Simulation summary

## hexagonal BaIrTe (space group P-6m2, No. 187)
PET-OMat-S (machine-learned potential) results
unit cell volume: 88.15 Å³
number of formula units Z: 1

## Cs₂H₂SeSO₈ (space group Pc)
DFT (PBEsol) results
unit cell volume: 472.9 Å³
number of formula units Z: 2

## hexagonal Ni$_{2}$Al$_{5}$ (space group P6$_{3}$/mmc, No. 194)
DFT (PBE) results
unit cell volume (Z = 4): 399.1 Å³

## hexagonal Al$_{4}$SiC$_{4}$
r2SCAN meta-GGA results
unit cell volume: 201.8 Å³
number of atoms in the cell: 18

## tetragonal W$_{4}$PI (space group P4mm, No. 99)
rev-vdW-DF2 results
unit cell volume (Z = 1): 109.1 Å³

## orthorhombic Rb$_{3}$MoH$_{7}$ (space group Fmm2, No. 42)
r2SCAN meta-GGA results
unit cell volume (44 atoms): 737.4 Å³

## cubic strontium aluminum niobate (space group Fm-3m, No. 225)
HSE06 hybrid DFT results
unit cell volume (40 atoms): 469.5 Å³

## Te2S (space group C2)
r2SCAN+rVV10 results
unit cell volume (6 atoms): 179.8 Å³

## MnFe6Co (space group P4/mmm)
DFT (PBE) results
unit cell volume (8 atoms): 90.98 Å³
volume per atom: 11.37 Å³

## triclinic Pd$_{72}$CuSi$_{23}$ (space group P1, No. 1)
r2SCAN meta-GGA results
unit cell volume (Z = 1): 1392 Å³

## tetragonal AlScGaN$_{3}$ (space group I4mm, No. 107)
PET-OMAD-S (machine-learned potential) results
unit cell volume (12 atoms): 117.0 Å³
volume per atom: 9.748 Å³

## TiSiC2 (space group P63mc)
CHGNet 0.3.0 (machine-learned potential) results
unit cell volume: 92.71 Å³
number of formula units Z: 2
volume per atom: 11.59 Å³

## monoclinic InGa$_{2}$PSb$_{2}$ (space group Cm, No. 8)
DFT-LDA results
unit cell volume: 319.1 Å³
number of atoms in the cell: 12

## tetragonal MoW (space group P4/mmm, No. 123)
PET-OMat-S (machine-learned potential) results
unit cell volume: 32.70 Å³
number of formula units Z: 1

## NbS2 (space group C2/m)
HSE06+D3(BJ) results
unit cell volume (Z = 2): 106.5 Å³
volume per atom: 17.75 Å³

## V8Te3Se (space group I4mm)
rVV10 results
unit cell volume: 441.5 Å³
number of atoms in the cell: 24
volume per atom: 18.39 Å³

## Hf4InSn (space group P4/mcc)
SevenNet-0 (machine-learned potential) results
unit cell volume (Z = 2): 272.3 Å³

## InCl (space group P63mc)
r2SCAN meta-GGA results
unit cell volume: 145.2 Å³
number of formula units Z: 2
volume per atom: 36.29 Å³

## orthorhombic BaPtTe (space group Cmcm, No. 63)
r2SCAN+rVV10 results
unit cell volume (12 atoms): 343.8 Å³

## Ag₂HgSnSeS₃ (space group Cm)
r2SCAN meta-GGA results
unit cell volume: 407.8 Å³
number of atoms in the cell: 16

## monoclinic Mn$_{2}$O(BO$_{3}$) (space group P2$_{1}$/c, No. 14)
r2SCAN+U results
unit cell volume (Z = 4): 288.7 Å³

## Ba2AgSn3 (space group Fmmm)
r2SCAN meta-GGA results
unit cell volume (Z = 8): 1638 Å³
volume per atom: 34.12 Å³

## Cu4Si (space group I4/m)
HSE06 hybrid DFT results
unit cell volume (Z = 2): 119.7 Å³

## orthorhombic Y$_{2}$Co$_{3}$Ga$_{9}$ (space group Cmcm, No. 63)
DFT (PBE) results
unit cell volume (Z = 4): 889.8 Å³

## hexagonal Sc$_{10}$In$_{3}$Sb$_{3}$ (space group P-62m, No. 189)
r2SCAN meta-GGA results
unit cell volume (Z = 1): 373.4 Å³
volume per atom: 23.34 Å³

## trigonal PtSeTe (space group P3m1, No. 156)
r2SCAN+rVV10 results
unit cell volume (3 atoms): 68.10 Å³
volume per atom: 22.70 Å³

## Rb2NaBiF6 (space group Fm-3m)
HSEsol results
unit cell volume: 718.0 Å³
number of formula units Z: 4

## indium nitride
PBE+D4 results
unit cell volume: 62.71 Å³
number of atoms in the cell: 4

## trigonal VGe$_{2}$Sb (space group P3m1, No. 156)
DFT-LDA results
unit cell volume: 263.1 Å³
number of formula units Z: 3
volume per atom: 21.92 Å³

## monoclinic InGa$_{3}$N$_{3}$Sb (space group Cm, No. 8)
HSE06 hybrid DFT results
unit cell volume (16 atoms): 255.6 Å³

## GaTaC2 (space group P63mc)
PET-OMat-S (machine-learned potential) results
unit cell volume: 108.6 Å³
number of formula units Z: 2

## cubic SiGa (space group F-43m, No. 216)
SevenNet-0 (machine-learned potential) results
unit cell volume (8 atoms): 178.9 Å³
volume per atom: 22.36 Å³